{"formula": "Li3VS3Se", "sg": "R3m", "xc": "MACE-MPA-0 (machine-learned potential)", "cell volume (hexagonal axes, Z = 3) [Å³]": 681.4}
{"formula": "Al₂ScCNO", "sg": "R3̄m", "xc": "GGA-PBEsol", "cell volume (hexagonal axes) [Å³]": 399.3, "number of atoms in the cell": 36}
{"formula": "ThTl₂F₆", "sg": "P6̄2m", "xc": "r2SCAN meta-GGA", "cell volume (9 atoms) [Å³]": 157.0}
{"formula": "cubic gadolinia", "xc": "HSE06 hybrid DFT", "cell volume (Z = 16) [Å³]": 1260}